Calculated properties

With r2SCAN shifted to the HSE06 gap, we obtain for Li$_{2}$HfTeO$_{6}$ [R3, no. 146] a long-wavelength refractive index of 1.90, an electronic part of the relative permittivity (ε$_{el}$) of 3.62, a 589 nm refractive index of 1.93, a long-wavelength birefringence of 0.009, a birefringence at 589 nm of 0.011 and a V$_{d}$ of 45. With r2SCAN+U+rVV10 shifted to the HSE06 gap, we obtain for Pb$_{2}$MnI$_{6}$ [P$\bar{3}$1m, no. 162] a long-wavelength refractive index of 2.37, an electronic part of the relative permittivity (ε$_{el}$) of 5.62, a 589 nm refractive index of 2.54, a long-wavelength birefringence of 0.099, a birefringence at 589 nm of 0.132 and a V$_{d}$ of 11. With r2SCAN shifted to the HSE06 gap, we obtain for double perovskite NaGdMgWO$_{6}$ a long-wavelength refractive index of 2.04, an electronic part of the relative permittivity (ε$_{el}$) of 4.15, a 589 nm refractive index of 2.09, a long-wavelength birefringence of 0.050, a birefringence at 589 nm of 0.058 and a V$_{d}$ of 30. With r2SCAN shifted to the HSE06 gap, we obtain for CsRb$_{2}$F$_{3}$ [Immm, no. 71] a long-wavelength refractive index of 1.47, an electronic part of the relative permittivity (ε$_{el}$) of 2.15, a 589 nm refractive index of 1.48, a long-wavelength birefringence of 0.001, a birefringence at 589 nm of 0.001 and a V$_{d}$ of 84. With r2SCAN shifted to the HSE06 gap, we obtain for BaNb(PO$_{4}$)$_{2}$ [C2/m, no. 12] a long-wavelength refractive index of 1.73, an electronic part of the relative permittivity (ε$_{el}$) of 3.00, a 589 nm refractive index of 1.77, a long-wavelength birefringence of 0.058, a birefringence at 589 nm of 0.067 and a threshold energy for direct absorption of 1 per micrometer of 2.91 eV. Calculations on Sr4CuZnW2O12 [P4/m] with r2SCAN shifted to the HSE06 gap yield a long-wavelength refractive index of 2.04, an electronic part of the relative permittivity (ε$_{el}$) of 4.15, a 589 nm refractive index of 2.09, a long-wavelength birefringence of 0.080, a birefringence at 589 nm of 0.110 and a V$_{d}$ of 23. With r2SCAN+rVV10 shifted to the HSE06 gap, we obtain for CsRb$_{2}$KCl$_{4}$ [P2/m, no. 10] a long-wavelength refractive index of 1.55, an electronic part of the relative permittivity (ε$_{el}$) of 2.41, a 589 nm refractive index of 1.57, a long-wavelength birefringence of 0.001, a birefringence at 589 nm of 0.001 and a V$_{d}$ of 50. With r2SCAN shifted to the HSE06 gap, we obtain for CaY$_{2}$Si$_{3}$O$_{10}$ [P$\bar{1}$, no. 2] a long-wavelength refractive index of 1.71, an electronic part of the relative permittivity (ε$_{el}$) of 2.94, a 589 nm refractive index of 1.73, a long-wavelength birefringence of 0.016, a birefringence at 589 nm of 0.016 and a V$_{d}$ of 65. Calculations on SrPuNbO$_{6}$ [P$\bar{3}$1c, no. 163] with r2SCAN shifted to the HSE06 gap yield a long-wavelength refractive index of 2.03, an electronic part of the relative permittivity (ε$_{el}$) of 4.11, a 589 nm refractive index of 2.08, a long-wavelength birefringence of 0.229, a birefringence at 589 nm of 0.260 and a V$_{d}$ of 25. With r2SCAN+U shifted to the HSE06 gap, we obtain for rubidium hexafluorocobaltate(III) [C2/m, no. 12] a long-wavelength refractive index of 1.47, an electronic part of the relative permittivity (ε$_{el}$) of 2.17, a 589 nm refractive index of 1.49, a long-wavelength birefringence of 0.014, a birefringence at 589 nm of 0.015 and a V$_{d}$ of 48. Calculations on FrTl$_{3}$Br$_{4}$ [Cmmm, no. 65] with r2SCAN+rVV10 shifted to the HSE06 gap yield a long-wavelength refractive index of 2.02, an electronic part of the relative permittivity (ε$_{el}$) of 4.10, a 589 nm refractive index of 2.11, a long-wavelength birefringence of 0.005, a birefringence at 589 nm of 0.006 and a V$_{d}$ of 16. Calculations on Cs$_{3}$Br$_{3}$F [C2/m, no. 12] with r2SCAN+rVV10 shifted to the HSE06 gap yield a long-wavelength refractive index of 1.74, an electronic part of the relative permittivity (ε$_{el}$) of 3.01, a 589 nm refractive index of 1.95, a long-wavelength birefringence of 0.292, a birefringence at 589 nm of 0.628 and a threshold energy for direct absorption of 1 per micrometer of 2.39 eV. Calculations on 6H-Ba$_{4}$Ta$_{2}$O$_{9}$ [P6$_{3}$/m, no. 176] with r2SCAN shifted to the HSE06 gap yield a long-wavelength refractive index of 1.90, an electronic part of the relative permittivity (ε$_{el}$) of 3.62, a 589 nm refractive index of 1.94, a long-wavelength birefringence of 0.064, a birefringence at 589 nm of 0.068 and a V$_{d}$ of 40. With r2SCAN shifted to the HSE06 gap, we obtain for Eu$_{2}$B$_{5}$O$_{9}$(OH)·H$_{2}$O [P1, no. 1] a long-wavelength refractive index of 1.66, an electronic part of the relative permittivity (ε$_{el}$) of 2.76, a 589 nm refractive index of 1.68, a long-wavelength birefringence of 0.031, a birefringence at 589 nm of 0.031 and a V$_{d}$ of 40. With r2SCAN+rVV10 shifted to the HSE06 gap, we obtain for C$_{27}$H$_{41}$NO$_{8}$S [P1, no. 1] a long-wavelength refractive index of 1.65, an electronic part of the relative permittivity (ε$_{el}$) of 2.72, a 589 nm refractive index of 1.68, a long-wavelength birefringence of 0.156, a birefringence at 589 nm of 0.186 and a V$_{d}$ of 31. Calculations on lithium barium phosphate [P31c, no. 159] with r2SCAN shifted to the HSE06 gap yield a long-wavelength refractive index of 1.64, an electronic part of the relative permittivity (ε$_{el}$) of 2.67, a 589 nm refractive index of 1.65, a long-wavelength birefringence of 0.012, a birefringence at 589 nm of 0.013 and a V$_{d}$ of 70.